First-principles data

HfRh–a-Al2O3 interface / r²SCAN (remark: a learned potential made the glass; this method failed a lab check: effective work function on HfO₂) / effective work function 3.95 eV
KVO3 (potassium metavanadate) [P21/m] / r²SCAN / electron density of states mass 12 m_e / effective density of conduction states at 300 K 1e+21 per cm³ / distance to the next conduction band 0.24 eV / hole mass 3.2 m_e / hole density of states mass 6.9 m_e / effective density of valence states at 300 K 4.6e+20 per cm³
P21/c La2SiO5(10-1) with a Cmcm CaPtO3(010) overlayer / r2SCAN+rVV10 with HSE06 band edges / valence offset (film less substrate) 1.49 eV / conduction offset (film less substrate) -1.64 eV
Ca3Ga2Si3O12 [Ia-3d] / r2SCAN+rVV10 / shear modulus 95 GPa / Young's modulus 240 GPa
MgZnS2 [P-4m2] / r2SCAN with spin–orbit coupling / valence split off energy 0.066 eV / valence spin splitting 0.00 meV / conduction spin splitting 0.00 meV
HgZn6Se7 [R3m] / PBEsol / electron effective mass 0.06 electron masses
MgZn7O8 [Cm] / r²SCAN / mean linear thermal expansion (1000 K) 6.2 ppm/K / mean linear thermal expansion (1300 K) 6.3 ppm/K
HoCo2Ge2 [I4/mmm] / r²SCAN / absorption of a small sphere in water (400 to 700 nm) 17 μm²/μm³ / absorption of a small sphere in water (700 to 1350 nm) 8.4 μm²/μm³